Computed values

According to r2SCAN+rVV10, C10H12MoO2S4 (P-1) has a ΔE_f of -0.22 eV per atom.
At the r2SCAN meta-GGA level, PrRu₃B₂ (P6/mmm, No. 191) shows a ΔE_f of -0.42 eV per atom.
According to r2SCAN meta-GGA, Ag₃B₅O₉ (P2₁2₁2₁, No. 19) has a ΔE_f of -1.96 eV per atom.
At the r2SCAN meta-GGA level, MnCr₂Co₅ (Cmmm, No. 65) shows a ΔE_f of 0.33 eV per atom.
At the r2SCAN meta-GGA level, Sc₃Ag₃MnSe₈ (R3̄m, No. 166) shows a ΔE_f of -1.11 eV per atom.
At the r2SCAN meta-GGA level, RuPt2Au2 (R-3m) shows a ΔE_f of 0.06 eV per atom.
At the r2SCAN meta-GGA level, SrZrSi (Cmcm, No. 63) shows a ΔE_f of -0.41 eV per atom.
According to TPSS, HfTaMo2 (P4/mmm) has a ΔE_f of -0.08 eV per atom.
According to vdW-DF3-opt1, Pb₇S₂SeTe₄ (R3m, No. 160) has a ΔE_f of -0.48 eV per atom.
At the r2SCAN+rVV10 level, Tl2CrPaSe4 (P2/m) shows a ΔE_f of -0.95 eV per atom.
At the TM level, Ga2Zr6SO (Fm-3m) (remark: doubtful: it includes the strain energy of another functional's geometry) shows a ΔE_f of -0.92 eV per atom.
According to r2SCAN meta-GGA, Cu₅Au₂Ge (I4/mmm, No. 139) has a ΔE_f of 0.00 eV per atom.
At the r2SCAN meta-GGA level, V₃Co₄Zn (P4/mmm, No. 123) shows a ΔE_f of -0.11 eV per atom.
According to SevenNet-l3i5 (machine-learned potential), Mn₂Mo (C2/m, No. 12) has a ΔE_f of 0.05 eV per atom.
According to r2SCAN meta-GGA, La₃InS₆ (R3, No. 146) has a ΔE_f of -2.00 eV per atom.
According to r2SCAN meta-GGA, Rb₂Sr(SeO₃)₂ (R3̄m, No. 166) has a ΔE_f of -1.79 eV per atom.
At the r2SCAN meta-GGA level, SmPdAs (P6₃mc, No. 186) shows a ΔE_f of -1.33 eV per atom.
According to r2SCAN meta-GGA, YPtAl₅ (P4/mmm, No. 123) has a ΔE_f of -0.67 eV per atom.
At the DFT-LDA level, CoSb₂O₆ (P3̄1m, No. 162) shows a ΔE_f of -1.46 eV per atom.
According to r2SCAN+rVV10, KNa4Br5 (C2/m) has a ΔE_f of -1.82 eV per atom.
At the optB88-vdW level, CdHg₄S₃Te₂ (Cm, No. 8) (remark: doubtful: it includes the strain energy of another functional's geometry) shows a ΔE_f of -0.19 eV per atom.
According to r2SCAN+U, MgVP₂O₇ (P2₁/c, No. 14) has a ΔE_f of -2.67 eV per atom.
At the DFT (PBEsol) level, SrGeV₂O₈ (C2/m, No. 12) shows a ΔE_f of -2.43 eV per atom.
At the r2SCAN meta-GGA level, Zr5Sn3P (P63/mcm) shows a ΔE_f of -0.93 eV per atom.
According to DFT (PBEsol), Au₄Mg₃ (Immm, No. 71) has a ΔE_f of -0.54 eV per atom.
At the r2SCAN meta-GGA level, LaNi₂SbAs (P4/nmm, No. 129) shows a ΔE_f of -0.85 eV per atom.
According to SCAN+rVV10, Mg5ZnGeO8 (Immm) has a ΔE_f of -2.70 eV per atom.
At the r2SCAN meta-GGA level, Ti₃Cr₉Si₄ (Pm, No. 6) shows a ΔE_f of -0.23 eV per atom.
According to SG4, Ta₄Nb₅ (I4/mmm, No. 139) has a ΔE_f of 0.00 eV per atom.
According to r2SCAN meta-GGA, SrPd₆Ga₁₂ (R3̄m, No. 166) has a ΔE_f of -0.51 eV per atom.
At the r2SCAN meta-GGA level, ScNiRu₂Ga₄ (R3̄m, No. 166) shows a ΔE_f of -0.42 eV per atom.
According to r2SCAN+rVV10, Mg₃HgS₄ (P4̄3m, No. 215) has a ΔE_f of -1.28 eV per atom.